| Formula | Space group | Functional | Result |
|---|---|---|---|
| FrAmI3 | Cmcm | r2SCAN+rVV10 shifted to the HSE06 gap | n (E ∥ a, λ = 589 nm) 2.39; real part of the refractive index for E ∥ b at 589 nm 2.04; n (E ∥ c, λ = 589 nm) 2.11 |
| Na2CdGe2Se6 | Cc | r2SCAN+rVV10 shifted to the HSE06 gap | refractive index n for 589 nm light polarised at 26° to the c axis 2.54; n(589 nm) at 35° from the a axis 2.58; real part of the refractive index for E ∥ b at 589 nm 2.59 |
| RbAgCu2I4 | I222 | r2SCAN+rVV10 shifted to the HSE06 gap | n (E ∥ a, λ = 589 nm) 2.21; real part of the refractive index for E ∥ b at 589 nm 2.10; n (E ∥ c, λ = 589 nm) 2.08 |
| NaMg2IO6 | Pnnm | r2SCAN shifted to the HSE06 gap | n (E ∥ a, λ = 589 nm) 1.78; real part of the refractive index for E ∥ b at 589 nm 1.73; n (E ∥ c, λ = 589 nm) 1.76 |